VTe₂ [C2/m]
functional: r²SCAN+rVV10
unit cell volume (6 atoms): 155.3 Å³

Ba₂CrRuO₆ [P6₃mc]
functional: r²SCAN
unit cell volume (20 atoms): 263.8 Å³

Rb2AgRhH6 [P-3m1]
functional: r²SCAN
unit cell volume: 163.6 Å³
number of formula units Z: 1

CdHgZnS3 [P3m1]
functional: Stillinger-Weber (force field)
unit cell volume (Z = 1): 138.6 Å³

WSi [P2₁3]
functional: TM
unit cell volume (8 atoms): 114.0 Å³

Ag₂HgSnTe₃S [Cm]
functional: r²SCAN+rVV10
unit cell volume: 489.9 Å³
number of atoms in the cell: 16

BaP [C2/m]
functional: GGA-PBEsol
unit cell volume: 237.3 Å³
number of formula units Z: 4
volume per atom: 29.67 Å³

Ba₃Zn₂Al [C2/c]
functional: r²SCAN
unit cell volume (24 atoms): 850.6 Å³